First-principles data

Q: What does r2SCAN give for monoclinic NpCu2Ba2S5 (C2/m)?
A: The band centre from the valence band top (filled shells, Np 5f) is -1.05 eV, the electrons per atom (filled shells, S 3p) is 5.0 and the band centre from the valence band top (filled shells, S 3p) is -2.99 eV.

Q: What does r²SCAN+rVV10 give for orthorhombic CuLaSrSe3 (Cmcm)?
A: The band centre from the valence band top (filled shells, Se 4p) is -2.38 eV.

Q: What does r²SCAN+rVV10 give for triclinic C20H14SSe (P-1)?
A: The band centre from the valence band top (filled shells, S 3p) is -2.61 eV.

Q: What does r2SCAN give for monoclinic Ag5LuBa2S6 (C2/m)?
A: The band centre from the valence band top (filled shells, Lu 4f) is -4.78 eV, the electrons per atom (filled shells, S 3p) is 5.1 and the band centre from the valence band top (filled shells, S 3p) is -2.69 eV.

Task: estimate the r²SCAN+rVV10 result for orthorhombic CuTl2LiCl4 (Fddd).
Answer: band centre from the valence band top (filled shells, Cl 3p) -3.45 eV

Task: estimate the r²SCAN+rVV10 result for trigonal La2SeS2 (P-3m1).
Answer: band centre from the valence band top (filled shells, S 3p) -1.88 eV

Task: estimate the r²SCAN+rVV10 result for orthorhombic CuTl2NaTe2 (Ibam).
Answer: band centre from the valence band top (filled shells, Te 5s) -10.84 eV, electrons per atom (filled shells, Te 5p) 4.6 and band centre from the valence band top (filled shells, Te 5p) -2.20 eV

Q: What does r²SCAN+rVV10 give for rhombohedral Bi4Po3S3 (R3m)?
A: The band centre from the valence band top (filled shells, S 3p) is -2.78 eV.